First-principles data

Crystal & Space group & Method & Remark & Result \\
\hline
Ba$_{2}$La$_{2}$Ge$_{4}$O$_{13}$ & C2/c & r²SCAN & - & E_above_hull 0.0 meV atom⁻¹; energy of cohesion 5.74 eV/atom; ρ 5.44 g/cm3 \\
MgPd$_{3}$ & I4/mmm & r²SCAN & metallic, and in good metals electrons carry most of the heat & B/G 3.05; speed of longitudinal sound waves 4.68 km s⁻¹; shear-wave speed c$_{s}$ 2.24 km s⁻¹; Debye velocity 2.51 km s⁻¹; Θ$_{D}$ 302 K; minimum lattice thermal conductivity 0.83 W/(m·K) \\